Calculated properties

Formula & Space group & Functional & Imaginary part of the dielectric constant due to interband transitions at 3 eV & Imaginary part of the dielectric constant due to interband transitions at 5 eV \\
\hline
Hf1 Pt1 Y1 & No. 129 & r2SCAN & 6.9 & 10 \\